DFT results

tantalum(IV) telluride (TaTe2) (R3m) by r²SCAN+rVV10 → exfoliation energy 23.0 meV/Å², exfoliation energy 90 meV/atom, layer ionisation energy 5.25 eV, layer electron affinity 4.97 eV